compound & space group & case & theory & remark & result \\
\hline
tetragonal Fe$_{2}$ZnAl & P4/mmm, #123 & silicon at the aluminum position, site fraction 1/8 & v2-sregTM & - & density of electronic states g(E) within roughly 0.4 eV on either side of the Fermi level 0.612 states/eV per atom; spin polarization ratio near the Fermi energy -49.89 %; total spin moment m$_{s}$ of the cell 32.41 μB; largest local spin magnetic moment μ$_{spin}$ 2.117 μB \\
monoclinic KC$_{3}$O$_{4}$N$_{3}$ & C2/m, #12 & - & r²SCAN + spin-orbit coupling & The undoped crystal's own electrons and holes change the coefficient by 10 μV/K or more up to 10¹⁸ per cm³ at 900 K, and the second set's often at heavier doping and lower temperature too. Those values hang on the gap, and on giving electrons and holes the same relaxation time. r2SCAN usually makes a gap too narrow. HSE06 gives these bands a gap of 1.61 eV & intrinsic carrier conc. (T = 600 K) 3.9e+15 per cm³; intrinsic carrier conc. (T = 900 K) 2.9e+17 per cm³ \\
tetragonal BaHfN$_{2}$ & P4/nmm, #129 & nitrogen monovacancy, Wyck. 2c, x/a = 0.25, y/b = 0.25, z/c = 0.68 & r²SCAN with HSE06 band edges & further charges may be stable & (2+/+) double donor level above the valence band 1.05 eV; (2+/+) double donor level below the conduction band 1.24 eV; (+/0) donor level above the valence band 2.28 eV; (+/0) donor level below the conduction band 0.01 eV \\
orthorhombic Ba$_{2}$ZnSnS$_{5}$ & Cmc2$_{1}$, #36 & T = 300 K & r²SCAN+rVV10 & - & median speed of the phonons responsible for heat conduction along the hardest heat-flow direction 1.8 km s⁻¹; median lifetime of heat-carrying phonons along the direction of lowest thermal conductivity 27 ps \\
F-43m InP(110) on P21/m HfS3(001) & - & - & r²SCAN+rVV10 & - & work of separation 0.238 J m⁻²; closest atomic contact across the interface 3.26 Å; interface dipole 0.180 eV \\
orthorhombic Ba(NH$_{3}$)(BH$_{4}$)$_{2}$ & Pnma, #62 & - & r2SCAN & - & band center of the strongest IR absorption 2347 cm-1; I$_{IR}$ of the strongest band 616 km/mol; infrared intensity sum 4420 km/mol; highest longitudinal-optic (LO) polar mode frequency 3574 cm-1 \\
tetragonal YNi$_{2}$Ge$_{2}$ & I4/mmm, #139 & dilute limit of P doping & r2SCAN & it replaces Ge; with a chemical potential of -0.95 eV for the replaced atom & ΔH$_{sol}$ (elemental solute reference) -1.99 eV \\
monoclinic SrVO$_{3}$ & P2$_{1}$/m, #11 & - & r²SCAN+U & - & E above hull 24 meV/atom; density 4.09 g/cm3 \\
hexagonal MgSc$_{2}$N & P6$_{3}$/mmc, #194 & - & r2SCAN & - & ΔH$_{f}$ -1.08 eV atom⁻¹ \\
monoclinic La$_{2}$OCl$_{3}$ & C2/m, #12 & - & r²SCAN+rVV10 & - & number of electrons per f.u. not assigned to any atom 0.11 \\
trigonal BaCaVF$_{6}$ & P$\bar{3}$1c, #163 & - & r²SCAN+U and HSE06 & - & electronic part of the relative permittivity (ε$_{el}$) 2.07; phonon contribution to the static permittivity 5.85; refractive index n 1.44; Δn 0.017; normal-incidence reflectivity from ε$_{∞}$ 0.032; electronic polarizability 9.82 Å³ per formula unit \\
C30H22 & P-1 & - & r²SCAN+rVV10 & - & rigidity modulus 4.1 GPa; E-modulus 10.9 GPa; Poisson's ratio (μ) 0.33; density 1.32 g/cm3; inverse volume compressibility 10.2 GPa; A$_{U}$ 2.0 \\